First-principles data

Cu10ZnAl6 in P-31m by DFT (r2SCAN) => unscreened Drude plasma energy 5.76 eV, smallest principal value of unscreened ħω_p 5.49 eV, ħω of the lowest plasmon 15.86 eV, negative of the ratio of the real to the imaginary part of the permittivity at 633 nm 0.18, percentage of solar radiation absorbed by an opaque slab 30 %, visible light transmittance of a 10 nm film 20 %
Li2V2Se3S in P3m1 by PET-OMAD-S (machine-learned potential) => bulk elastic modulus 75 GPa
FrZnAs in P-6m2, (11-20) surface, 4.2 Å film by DFT (r2SCAN) => γ_surf 0.27 J/m²
LiCrP2O7 in P21, (001)-oriented surface, outermost layer O, subsurface PO and O by r2SCAN+U => γ_surf 1.08 J/m²
In4GaP2Sb3 in R3m by PET-OMAD-S (machine-learned potential) => minimum optical phonon frequency ω_min at the Γ point (imaginary modes negative) 27.24 cm^-1
film of MnAl (001) [P4/mmm] on ZnSnSb2 (100) [I-42d] by r2SCAN+rVV10 with HSE06 band edges (remark: this method failed a lab check: a barrier's change between two metals on one substrate) => barrier height Φ_Bn 0.56 eV, barrier height Φ_Bp -0.20 eV
Ge6Se5S in Imm2 by DFT-LDA (remark: doubtful: it includes the strain energy of another functional's geometry) => formation energy referenced to the Amm2 phases of GeS and GeSe 2.138 meV per atom
Nb3CAs in Cmcm by DFT (r2SCAN) => V/N 14.8 Å3/atom
NaInSiF6 in P312 by r2SCAN + SOC => r²SCAN bandgap including SOC 4.56 eV
BaNdFe2O5 in Pmma by r2SCAN+U => E_f -2.57 eV per atom
Ga2AlInO4 in R-3m, 1:1 superlattice by mBEEF (remark: doubtful: it includes the strain energy of another functional's geometry) => E_f -1.73 eV per atom
Ba2TeSe5 in Cm by r2SCAN+rVV10 => shortest Se–Se bond length 2.43 Å, nearest-neighbour Te–Se distance 2.59 Å, nearest-neighbour Ba–Se distance 3.40 Å
HgCr2Se4 in I41/amd, Al substituting for Hg, 1 in 4 by hybrid DFT (HSE06) => mean density of states in a window of roughly ±0.4 eV centred on E_F 0.138 states/eV per atom, electron spin polarization in an energy window around E_F 87.39 %, net spin magnetisation per cell 24.95 μ_B, maximum atom-resolved spin moment 3.287 μ_B
Sr2IrPt3Si4 in P-4m2 by DFT (r2SCAN) => E_f -0.96 eV per atom
TaMnFeGe in F-43m, at 600 kelvin by DFT (r2SCAN) => frequency at which the normalised accumulated lattice thermal conductivity reaches 50% 103 cm^-1, frequency at which the normalised accumulated lattice thermal conductivity reaches 90% 232 cm^-1
wurtzite AlN in P63mc, Y on Al's site next to Y on Al's site by hybrid DFT (HSE06) => binding energy (Fermi level at the valence band maximum, positive = bound) -0.19 eV, binding energy (Fermi level in the middle of the gap, positive = bound) -0.14 eV, binding energy (Fermi level at the conduction band minimum, positive = bound) -0.01 eV, binding energy (neutral defects, positive = bound) -0.14 eV